At the r²SCAN level, SrRuSe3 in Pnma shows a cell volume V of 449.1 Å³, a number of formula units Z of 4 and a volume per atom of 22.46 Å³. According to r²SCAN, BiNbO$_4$ in Cmc2$_1$, no. 36 has a cell volume V of 333.0 Å³ and a number of atoms in the cell of 24. At the r²SCAN level, O$_4$Tl$_3$V in Imm2, no. 44 shows a cell volume V (Z = 2) of 314.9 Å³. According to PBE, NiPdSi$_2$ in Pmn2$_1$, no. 31 has a cell volume V of 110.3 Å³ and a number of formula units Z of 2.